Calculated properties

1. monoclinic Cr5S8 (space group C2/m): r2SCAN mean Bader effective charge QB of Cr 1.40 e, mean Bader effective charge QB of S -0.87 e
2. orthorhombic Fe3Si (triiron silicide) (space group Immm): r2SCAN mean Bader effective charge QB of Fe 0.08 e, mean Bader effective charge QB of Si -0.23 e